With r²SCAN, we obtain for Sr2Au4Zn3Al in P-4m2 a formation energy from the elements of -0.58 eV/atom.

Calculations on Pb3Cd3S2Te4 in P4mm with WC (remark: doubtful: it includes the strain energy of another functional's geometry) yield a formation energy from the elements of -0.30 eV/atom.